Computed values

According to r2SCAN + SOC, Ag6GeO4(SO4) in I41/amd, #141 (remark: The undoped crystal's own electrons and holes change the coefficient by 10 μV/K or more up to 10²⁰ per cm³ at 300 K, up to 10²⁰ at 600 K and up to 10²¹ at 900 K, and the second set's often at heavier doping and lower temperature too. Those values, of which some even have their sign reversed, hang on the gap, and on giving electrons and holes the same relaxation time. r2SCAN can close a real gap. HSE06 gives these bands a gap of 0.78 eV) has a S_a (undoped, 600 K) of -27 uV/K, a S_a (undoped, 900 K) of -51 uV/K, an intrinsic Seebeck coefficient along the c axis at 600 K of -109 uV/K and an intrinsic Seebeck coefficient along the c axis at 900 K of -126 uV/K.
At the HSE12s level, Y2ZrN3 in P-3m1 shows a D(E) averaged from about 0.2 eV below to about 0.2 eV above E_F of 0.165 states/eV per atom, a shear modulus (VRH average) of 155.1 GPa, a modulus of elasticity (Hill average) of 373.5 GPa, an elastic tensor component C11 of 413.2 GPa, an elastic tensor component C12 of 107.8 GPa and an elastic tensor component C13 of 107.5 GPa.
At the r2SCAN meta-GGA level, MgHf5N6 in C2/m, #12 shows a spectral reflectance R(λ) at 450 nm of 54 %, a spectral reflectance R(λ) at 550 nm of 79 %, a spectral reflectance R(λ) at 633 nm of 84 % and a spectral reflectance R(λ) at 650 nm of 84 %.
At the r2SCAN+rVV10 level, C4H3Cl4O4Rb in P-1 shows a m_h* (DOS) of 8.7 mₑ, an effective density of states for holes at T = 300 K of 6.5e+20 cm^-3 and an energy separation between the two highest valence bands of 0.00 eV.
At the r2SCAN+rVV10 level, C4H8N2O5 in P21/c, #14 shows a mean Bader charge on carbon atoms of 1.26 e, a mean Bader charge on hydrogen atoms of 0.49 e, a mean Bader charge on oxygen atoms of -1.25 e and a mean Bader charge on nitrogen atoms of -1.36 e.
At the r2SCAN+rVV10 level, C7H7ClN2 in Cc, #9 shows an average electron effective mass of 2.30 mₑ.
At the HSE06 hybrid DFT level, beta-calcium pentafluoroaluminate shows a calculated minimum vertical gap between the valence and conduction bands of 9.64 eV and a calculated band gap with SOC of 9.64 eV.
According to PET-OMAD-S (machine-learned potential), ordered Y3Sc0.5Al0.5N4 in P2/m, #10 has an average volume per atom of 13.2 Å³/atom.